Calculated properties

Compound  Symmetry  Method  Result
HgCd3Se4  P-43m  PET-OMat-S (machine-learned potential)  unit-cell volume 241.1 Å³; number of formula units Z 1
Al2 Ga1 In1 N4  Pm  r²SCAN  unit cell volume 189.1 Å³; number of formula units Z 2
WO<sub>2</sub>F<sub>2</sub>  Pmc2<sub>1</sub>  HSE06+D3  volume of the conventional unit cell 189.0 Å³; number of formula units Z 2
ordered YP<sub>0.25</sub>Sb<sub>0.75</sub>  Cmmm  r²SCAN  cell volume V (16 atoms) 449.7 Å³
SnGe<sub>2</sub>As<sub>3</sub>  P-3m1  r2SCAN+rVV10  volume of the unit cell 123.5 Å³; number of atoms in the cell 6
Li<sub>4</sub>Cr<sub>3</sub>Ti<sub>2</sub>V<sub>3</sub>O<sub>16</sub>  P1  r2SCAN+U  cell volume 275.2 Å³; number of formula units Z 1; volume per atom 9.830 Å³
SrLu2S4  Pnma  r²SCAN  unit-cell volume (28 atoms) 665.3 Å³
KSbSeTe  R3m  r²SCAN  unit-cell volume (hexagonal axes) 389.8 Å³; number of formula units Z 3; volume per atom 32.49 Å³
SrZnGa  Imm2  r²SCAN  unit cell volume (12 atoms) 281.0 Å³
RhSn  C2/m  PBEsol  volume of the conventional unit cell 136.5 Å³; number of formula units Z 4
Rb3Pb2PaO6  P-3m1  r²SCAN  conventional cell volume (Z = 1) 253.1 Å³; volume per atom 21.09 Å³
ordered Ba<sub>0.5</sub>Sr<sub>0.5</sub>TiO<sub>3</sub>  Fm-3m  PBE  unit cell volume (40 atoms) 506.1 Å³